{"formula": "BaSr3Np2N6", "sg": "C2/m", "xc": "r2SCAN", "splitting between the top valence band and the next same-spin band [eV]": 0.34}
{"formula": "tetragonal La-1111", "xc": "r2SCAN", "splitting between the top valence band and the next same-spin band [eV]": 0.63}